MgRuSi in Pnma; DFT (r2SCAN); magnetic moment: 0.00 μB/formula unit
Th2OsSi3 in Fmmm; DFT (r2SCAN); magnetic moment: 0.00 μB/formula unit
Ga2 O9 Y4 in C2/m; hybrid DFT (HSE06); magnetic moment: 0.00 μB/formula unit
Cu1 Hf2 in I4/mcm; r2SCAN+rVV10; magnetic moment: 0.00 μB/formula unit
FeVF6 in Fm-3m; HLE17 (remark: not the ground state; doubtful: the cells may be in different spin or electronic states, so their differences needn't come from the stated change); magnetic moment: 6.65 μB/formula unit
La3 Tl1 in Pm-3n; DFT (LDA); magnetic moment: 0.00 μB/formula unit
Al2 Co3 Cu3 in R-3m; DFT-PBE (remark: another spin order may be lower); magnetic moment: 2.95 μB/formula unit
lithium arsenide in P63/mmc; DFT-PBE; magnetic moment: 0.00 μB/formula unit
Ir5 Li3 Ni1 Zn1 in Amm2; DFT (r2SCAN); magnetic moment: 0.00 μB/formula unit
Co1 Ge1 Rh1 Ti1 in F-43m; DFT (r2SCAN); magnetic moment: 2.0 μB/formula unit
Ca1 Hg2 Pd1 in Fm-3m; DFT (r2SCAN); magnetic moment: 0.00 μB/formula unit
LiCrSe2 in R-3m; DFT-PBE; magnetic moment: 0.00 μB/formula unit
Bi1 Fe1 O5 Pb1 in C2/m; PBE+U; magnetic moment: 0.00 μB/formula unit
Co6 Ni5 Pt1 in Immm; mTASK; magnetic moment: 16.23 μB/formula unit
Ga1 Sb1 Si2 in P-42m; r2SCAN+rVV10; magnetic moment: 0.00 μB/formula unit
Cs3 Sb4 Sn2 Ta14 W8 in C2/m; r2SCAN+rVV10; magnetic moment: 0.00 μB/formula unit